Calculated properties

According to SevenNet-l3i5+D3(BJ) (machine-learned potential), La2Sc2N3F3 (Pm) has a volume of the unit cell of 149.2 Å³, a number of formula units Z of 1 and a volume per atom of 14.92 Å³. According to DFT (PBE), Ga7Te10 (R32) has a volume of the unit cell (hexagonal axes, 102 atoms) of 3404 Å³. According to DFT-LDA, HfTiNbGa (P4mm) has a volume of the unit cell (Z = 1) of 67.32 Å³. According to PET-OMAD-S (machine-learned potential), AgAs (P6_3/mmc) has a volume of the unit cell of 77.14 Å³ and a number of formula units Z of 2. According to DFT (r2SCAN), Nb2Al3 (Cmcm) has a volume of the unit cell of 327.5 Å³, a number of formula units Z of 4 and a volume per atom of 16.38 Å³. At the MACE-MPA-0 (machine-learned potential) level, In2LuAlS6 (R3) shows a volume of the unit cell (hexagonal axes, 30 atoms) of 644.1 Å³. At the DFT (PBE) level, WNiB (Pnma) shows a volume of the unit cell of 125.2 Å³ and a number of atoms in the cell of 12. At the DFT (PBEsol) level, Pb3In2O5Se (P4/mmm) shows a volume of the unit cell (Z = 1) of 187.0 Å³. According to PBE+U, CsRb2MnF5 (P4/mbm) has a volume of the unit cell of 395.5 Å³ and a number of atoms in the cell of 18. According to optB88-vdW, SnGe3S8 (C2/m) has a volume of the unit cell of 507.1 Å³ and a number of formula units Z of 2. According to PBE+U, CsSr2V3O10 (P4/mmm) has a volume of the unit cell (Z = 1) of 218.7 Å³ and a volume per atom of 13.67 Å³. At the r²SCAN+D3(BJ)-ATM level, VTa4TiC6 (P-3m1) shows a volume of the unit cell of 126.6 Å³ and a number of atoms in the cell of 12. At the r²SCAN+rVV10 level, K5Na3Br8 (R-3m) shows a volume of the unit cell (hexagonal axes, 48 atoms) of 1508 Å³. At the DFT (r2SCAN) level, h-BN-type MgO shows a volume of the unit cell (4 atoms) of 44.00 Å³. According to DFT (PBE), DyMn6Sn4Ge2 (P6/mmm) has a volume of the unit cell (13 atoms) of 215.5 Å³ and a volume per atom of 16.58 Å³. At the MACE-MPA-0+D3(BJ) (machine-learned potential) level, BaSrTi2O6 (Fm-3m) shows a volume of the unit cell (40 atoms) of 498.4 Å³ and a volume per atom of 12.46 Å³.